Computed values

* amorphous La2Si2O7, nitrogen interstitial, mean over sites: r²SCAN (remark: the same calculation in HSE06 failed its lab check; a learned potential made the glass) transition level above valence band (+1/0) 1.87 eV, transition level above valence band (0/-1) 2.24 eV, transition level above valence band (-1/-2) 2.83 eV, transition level above valence band (-2/-3) 1.96 eV, transition level above valence band (+1/-1) 2.06 eV, transition level above valence band (0/-2) 2.54 eV
* MgBeS2 [I-42d], N on S's site: HSE transition level above valence band (+2/+1) 0.09 eV, transition level below conduction band (+2/+1) 4.09 eV, transition level above valence band (+1/-1) 1.01 eV, transition level below conduction band (+1/-1) 3.17 eV
* monoclinic HfSe3Tl2 [P21/m], gadolinium-on-hafnium substitution: HSE (remark: 4f levels left out) transition level above valence band (0/-1) 0.00 eV, transition level below conduction band (0/-1) 1.02 eV
* α-BaO8P2Sn, nitrogen-on-oxygen substitution, site 8j at 0.02 0.26 0.31: r²SCAN with HSE06 band edges transition level above valence band (0/-1) 2.68 eV, transition level below conduction band (0/-1) 3.26 eV
* 6H-SiC [P63mc], C vacancy, site 2b at 1/3 2/3 0.04: r²SCAN with HSE06 band edges transition level above valence band (-1/-2) 2.85 eV, transition level below conduction band (-1/-2) 0.06 eV
* wurtzite ZnO [P63mc], Sn on Zn's site next to interstitial H: HSE (remark: Sn_Zn–H_i(+3) is lower with its parts further apart) transition level above valence band (+3/+1) 1.46 eV, transition level below conduction band (+3/+1) 1.07 eV
* zinc-blende BeS, vanadium-on-beryllium substitution: HSE transition level above valence band (+1/0) 2.09 eV, transition level below conduction band (+1/0) 2.00 eV, transition level above valence band (0/-1) 4.01 eV, transition level below conduction band (0/-1) 0.08 eV
* trigonal ordered Ga0.5Al0.5N [P3m1], hydrogen interstitial: r²SCAN with HSE06 band edges transition level above valence band (+1/-1) 2.75 eV, transition level below conduction band (+1/-1) 1.46 eV
* chalcopyrite ZnGeAs2 [I-42d], Zn on Ge's site: r²SCAN with HSE06 band edges (remark: further charges may be stable) transition level above valence band (0/-1) 0.07 eV, transition level below conduction band (0/-1) 0.96 eV, transition level above valence band (-1/-2) 0.30 eV, transition level below conduction band (-1/-2) 0.73 eV
* tetragonal ordered Mg0.25Zn0.75S [I-42m], gadolinium-on-zinc substitution, site 4d at 0 0.5 0.25: r²SCAN with HSE06 band edges (remark: 4f levels left out) transition level above valence band (+1/0) 3.44 eV, transition level below conduction band (+1/0) 0.17 eV, transition level above valence band (0/-1) 3.50 eV, transition level below conduction band (0/-1) 0.11 eV
* monoclinic BaSb2Se4 [P21/c], vacant selenium site, site 4e at 0.23 0.16 0.57: DD-RSH-CAM (remark: further charges may be stable) transition level above valence band (+2/0) 0.78 eV, transition level below conduction band (+2/0) 0.96 eV
* monoclinic O6Se2Sn [P21/c], vacant oxygen site, site 4e at 0.28 0.16 0.2: r²SCAN with HSE06 band edges transition level above valence band (+2/+1) 1.75 eV, transition level below conduction band (+2/+1) 3.20 eV, transition level above valence band (+1/0) 2.09 eV, transition level below conduction band (+1/0) 2.86 eV, transition level above valence band (0/-1) 3.83 eV, transition level below conduction band (0/-1) 1.12 eV
* wurtzite AlN [P63mc], C on N's site next to Li on Al's site: r²SCAN (remark: C_N–Li_Al can rearrange into a lower defect) transition level above valence band (-1/-2) 1.74 eV, transition level above valence band (-2/-3) 3.52 eV
* alpha-Al2O3 [R-3c], Hf on Al's site next to N on O's site: HSE transition level above valence band (+2/+1) 1.07 eV, transition level below conduction band (+2/+1) 7.04 eV, transition level above valence band (+1/0) 2.14 eV, transition level below conduction band (+1/0) 5.97 eV, transition level above valence band (0/-1) 7.47 eV, transition level below conduction band (0/-1) 0.64 eV
* α-quartz O2Si, hafnium–copper defect pair (Hf_Si–Cu_i): r²SCAN (remark: the host may rearrange around Hf_Si–Cu_i(-1)) transition level above valence band (+1/-1) 4.58 eV
* tetragonal GeMgN2 [I-42d], gadolinium-on-magnesium substitution: r²SCAN with HSE06 band edges (remark: 4f levels left out) transition level above valence band (+1/0) 3.91 eV, transition level below conduction band (+1/0) 0.05 eV
* Ba3Sr3Sb2N2 [P63/mmc], O on N's site: r²SCAN+rVV10 with HSE06 band edges (remark: further charges may be stable) transition level above valence band (+1/0) 1.34 eV, transition level below conduction band (+1/0) 0.01 eV
* Mg3BN3 [P4/mmm], Be on B's site: r²SCAN with HSE06 band edges transition level above valence band (0/-1) 0.06 eV, transition level below conduction band (0/-1) 1.20 eV
* amorphous La2O3, platinum interstitial, mean over sites: HSE (remark: this method failed its lab check; a learned potential made the glass) transition level above valence band (+1/0) 1.64 eV, transition level below conduction band (+1/0) 3.12 eV, transition level above valence band (0/-1) 4.05 eV, transition level below conduction band (0/-1) 0.72 eV, transition level above valence band (+4/+2) 0.97 eV, transition level below conduction band (+4/+2) 3.79 eV
* hexagonal F22O2SrZr6 [P63mc], vacant oxygen site, site 2b at 1/3 2/3 0.35: HSE (remark: further charges may be stable; The perfect crystal gains by a distortion that a defect or a carrier set off in another calculation, so it is probably unstable at 0 K, and these numbers are for the undistorted form) transition level above valence band (+2/0) 5.83 eV, transition level below conduction band (+2/0) 0.95 eV
* stannite CuZn2GaSe4 [I-42m], Se vacancy: r²SCAN with HSE06 band edges transition level above valence band (+2/0) 0.56 eV, transition level below conduction band (+2/0) 1.24 eV, transition level above valence band (0/-1) 1.64 eV, transition level below conduction band (0/-1) 0.16 eV, transition level above valence band (-1/-2) 1.77 eV, transition level below conduction band (-1/-2) 0.03 eV
* monoclinic Bi3In5S12 [C2/m], antisite indium on the bismuth sublattice, site 4i at 0.45 0 0.29: HSE (remark: further charges may be stable) transition level above valence band (0/-2) 1.69 eV, transition level below conduction band (0/-2) 0.40 eV
* orthorhombic As6Ca5Ga2 [Pbam], silicon-on-arsenic substitution, site 4h at 0.02 0.41 0.5: HSE (remark: further charges may be stable) transition level above valence band (+1/0) 0.03 eV, transition level below conduction band (+1/0) 0.67 eV, transition level above valence band (0/-1) 0.46 eV, transition level below conduction band (0/-1) 0.24 eV
* geikielite (MgTiO3) [R-3], interstitial H: HSE transition level above valence band (+1/0) 4.28 eV, transition level below conduction band (+1/0) 1.03 eV, transition level above valence band (0/-1) 4.50 eV, transition level below conduction band (0/-1) 0.81 eV
* La3Cu3Sb4 [I-43d], interstitial La: r²SCAN with HSE06 band edges (remark: further charges may be stable) transition level above valence band (+4/+3) 0.30 eV, transition level below conduction band (+4/+3) 0.24 eV, transition level above valence band (+3/+2) 0.46 eV, transition level below conduction band (+3/+2) 0.08 eV
* bixbyite In2O3 [Ia-3], tin–fluorine defect pair (Sn_In–F_i): PBE0 (remark: Sn_In–F_i(+1) is lower with its parts further apart) transition level above valence band (+1/0) 0.80 eV
* monoclinic AgCaSbTe3 [P21/m], lanthanum-on-calcium substitution: r²SCAN+rVV10 with HSE06 band edges (remark: further charges may be stable) transition level above valence band (+1/-1) 1.19 eV, transition level below conduction band (+1/-1) 0.03 eV
* monoclinic O8ScSe2V [P21/c], hydrogen interstitial: DD-RSH-CAM transition level above valence band (+1/0) 1.39 eV, transition level below conduction band (+1/0) 4.36 eV
* hexagonal TeZn [P63mc], hydrogen interstitial: HSE transition level above valence band (+1/-1) 1.09 eV, transition level below conduction band (+1/-1) 1.23 eV
* amorphous InGaZnO4, antisite indium on the gallium site, mean over sites: r²SCAN (remark: the same calculation in HSE06 failed its lab check; a learned potential made the glass; only 1 of 6 sites gave a value) transition level above valence band (0/-2) 2.90 eV
* epsilon-Ag2V4O11 [C2/m], N on O's site, site 4i at 0.32 0 0.36: r²SCAN with HSE06 band edges (remark: further charges may be stable) transition level above valence band (+3/+2) 0.92 eV, transition level below conduction band (+3/+2) 0.97 eV, transition level above valence band (+2/-1) 1.08 eV, transition level below conduction band (+2/-1) 0.81 eV
* IrSbS [Pbca], Ir vacancy: r²SCAN with HSE06 band edges transition level above valence band (0/-1) 0.89 eV, transition level below conduction band (0/-1) 1.20 eV, transition level above valence band (-1/-2) 1.42 eV, transition level below conduction band (-1/-2) 0.67 eV, transition level above valence band (-2/-3) 1.72 eV, transition level below conduction band (-2/-3) 0.36 eV